{"compound": "layered LiRhO2", "space_group": "R-3m", "method": "DFT (r2SCAN)", "effective mass of holes in the a–b plane [m₀]": 3.3, "hole effective mass along c [m₀]": 5.6}
{"compound": "BaIrP", "space_group": "P2_13", "method": "DFT (r2SCAN)", "average Ba Bader charge [e]": 1.27, "average Ir Bader charge [e]": -0.80, "average P Bader charge [e]": -0.47}